1. C7H8N2O4 [P-1, No. 2]: r2SCAN+rVV10 mean atoms-in-molecules (AIM) charge on C 0.75 e, mean atoms-in-molecules (AIM) charge on H 0.31 e, mean atoms-in-molecules (AIM) charge on O -1.25 e, mean atoms-in-molecules (AIM) charge on N -1.37 e
2. Li4CrGeO6 [C2]: r2SCAN+U mean atoms-in-molecules (AIM) charge on Li 0.90 e, mean atoms-in-molecules (AIM) charge on Cr 2.05 e, mean atoms-in-molecules (AIM) charge on Ge 2.50 e, mean atoms-in-molecules (AIM) charge on O -1.36 e
3. Cu5PdS4 (copper palladium sulfide) [Pmmn, No. 59]: r2SCAN mean atoms-in-molecules (AIM) charge on Cu 0.54 e, mean atoms-in-molecules (AIM) charge on Pd 0.22 e, mean atoms-in-molecules (AIM) charge on S -0.73 e
4. Y-Pt-Au-Ga compound Y2PtAuGa4 [Amm2, No. 38]: r2SCAN mean atoms-in-molecules (AIM) charge on Y 1.69 e, mean atoms-in-molecules (AIM) charge on Pt -1.64 e, mean atoms-in-molecules (AIM) charge on Au -1.46 e, mean atoms-in-molecules (AIM) charge on Ga -0.07 e
5. hcp Rh [P63/mmc]: r2SCAN mean atoms-in-molecules (AIM) charge on Rh 0.00 e
6. La-Mg-Pt compound LaMg4Pt2 [P42/mnm, No. 136]: r2SCAN mean atoms-in-molecules (AIM) charge on La 1.54 e, mean atoms-in-molecules (AIM) charge on Mg 1.43 e, mean atoms-in-molecules (AIM) charge on Pt -3.64 e
7. Cr-Fe-Al compound CrFe4Al3 [P4/mmm, No. 123]: r2SCAN mean atoms-in-molecules (AIM) charge on Cr 0.34 e, mean atoms-in-molecules (AIM) charge on Fe -1.22 e, mean atoms-in-molecules (AIM) charge on Al 1.51 e
8. La6Sb3Te2Se [C2/m, No. 12]: r2SCAN+rVV10 mean atoms-in-molecules (AIM) charge on La 1.56 e, mean atoms-in-molecules (AIM) charge on Sb -1.70 e, mean atoms-in-molecules (AIM) charge on Te -1.40 e, mean atoms-in-molecules (AIM) charge on Se -1.48 e
9. YZnGe2 (yttrium zinc germanide) [I4/mmm, No. 139]: r2SCAN mean atoms-in-molecules (AIM) charge on Y 1.63 e, mean atoms-in-molecules (AIM) charge on Zn 0.04 e, mean atoms-in-molecules (AIM) charge on Ge -0.84 e
10. Ca6CuSb2 (calcium copper antimonide) [P-62m, No. 189]: r2SCAN+rVV10 mean atoms-in-molecules (AIM) charge on Ca 1.27 e, mean atoms-in-molecules (AIM) charge on Cu -3.12 e, mean atoms-in-molecules (AIM) charge on Sb -2.27 e
11. Cs3RbV2O7 (cesium rubidium vanadium oxide) [C2/m, No. 12]: r2SCAN mean atoms-in-molecules (AIM) charge on Cs 0.87 e, mean atoms-in-molecules (AIM) charge on Rb 0.88 e, mean atoms-in-molecules (AIM) charge on V 2.21 e, mean atoms-in-molecules (AIM) charge on O -1.13 e
12. MnPd4Sb [C2/m]: r2SCAN mean atoms-in-molecules (AIM) charge on Mn 0.93 e, mean atoms-in-molecules (AIM) charge on Pd -0.34 e, mean atoms-in-molecules (AIM) charge on Sb 0.42 e
13. CaZnO2 (calcium zinc oxide) [Pnma, No. 62]: r2SCAN mean atoms-in-molecules (AIM) charge on Ca 1.56 e, mean atoms-in-molecules (AIM) charge on Zn 1.23 e, mean atoms-in-molecules (AIM) charge on O -1.39 e
14. KSnVCl6 (potassium tin vanadium chloride) [P312, No. 149]: r2SCAN+U+rVV10 mean atoms-in-molecules (AIM) charge on K 0.87 e, mean atoms-in-molecules (AIM) charge on Sn 1.38 e, mean atoms-in-molecules (AIM) charge on V 1.78 e, mean atoms-in-molecules (AIM) charge on Cl -0.67 e
15. Pd2AuSb (palladium gold antimonide) [Fm-3m, No. 225]: r2SCAN mean atoms-in-molecules (AIM) charge on Pd -0.15 e, mean atoms-in-molecules (AIM) charge on Au -0.25 e, mean atoms-in-molecules (AIM) charge on Sb 0.56 e
16. Ag-Zn-Sn compound Ag6Zn6Sn [Immm, No. 71]: r2SCAN mean atoms-in-molecules (AIM) charge on Ag -0.18 e, mean atoms-in-molecules (AIM) charge on Zn 0.14 e, mean atoms-in-molecules (AIM) charge on Sn 0.26 e